First-principles data

BaSnTi2O6 (I4mm) by PBE → volume of the conventional unit cell 292.4 Å³, number of formula units Z 2, volume per atom 14.62 Å³
La4P2I3 (P-3m1) by r2SCAN+rVV10 → volume of the conventional unit cell 299.4 Å³, number of atoms in the cell 9
hexagonal YGa2 (P6/mmm, no. 191) by LDA → volume of the conventional unit cell 58.94 Å³, number of formula units Z 1
orthorhombic Cu6Zn5Al (Cmmm, no. 65) by PBEsol → volume of the conventional unit cell 297.1 Å³, number of atoms in the cell 24
monoclinic LiCuCl4 (P21/c, no. 14) by r2SCAN+U+rVV10 → volume of the conventional unit cell 242.9 Å³, number of atoms in the cell 12, volume per atom 20.24 Å³
rhombohedral SnBi2Se (R-3m, no. 166) by r2SCAN+rVV10 → volume of the conventional unit cell (hexagonal axes, Z = 3) 352.4 Å³
monoclinic Ba4Hg2BiAsSb2 (Pm, no. 6) by r2SCAN0 → volume of the conventional unit cell 366.3 Å³, number of atoms in the cell 10
CsRbCuAs (Ama2) by r2SCAN+rVV10 → volume of the conventional unit cell 513.9 Å³, number of atoms in the cell 16